DFT (r2SCAN) gives K2Cu9S6 in P-31m an energy of formation of -0.44 eV per atom.
DFT (r2SCAN) predicts that BaAg2CuTe3 in #129 has an energy of formation of -0.60 eV per atom.
r2SCAN+rVV10 predicts that Li3WO3F3 in #12 has an energy of formation of -2.80 eV per atom.
HSE06+D3 gives ZrNCl in #166 an energy of formation of -2.07 eV per atom.
DFT (LDA) gives Ga2SeS in #160 an energy of formation of -0.66 eV per atom.
r2SCAN+rVV10 predicts that In2TiBr6 in P-3 has an energy of formation of -1.09 eV per atom.
DFT (PBEsol) predicts that HfRuPtSi2 in #119 has an energy of formation of -0.83 eV per atom.
r2SCAN+rVV10 predicts that In2TeO6 in P321 has an energy of formation of -1.65 eV per atom.
DFT (r2SCAN) predicts that CrCoB in Pnma has an energy of formation of -0.22 eV per atom.
DFT (r2SCAN) gives Ni2PtGe in I4/mcm an energy of formation of -0.28 eV per atom.
DFT (PBE) predicts that K3Ag3As2 in #166 has an energy of formation of -0.37 eV per atom.
DFT (r2SCAN) predicts that AcAlSi2 in #164 has an energy of formation of -0.49 eV per atom.
DFT (PBE) gives LaAl2Ga2 in #164 (remark: doubtful: it includes the strain energy of another functional's geometry) an energy of formation of -0.31 eV per atom.
PET-OMat-S (machine-learned potential) gives CaCP2 in #166 an energy of formation of -0.07 eV per atom.
PET-OMAD-S (machine-learned potential) predicts that AuSbTe2 in #160 has an energy of formation of -0.08 eV per atom.
r2SCAN+D4 predicts that LuBi3O6 in R3 has an energy of formation of -1.91 eV per atom.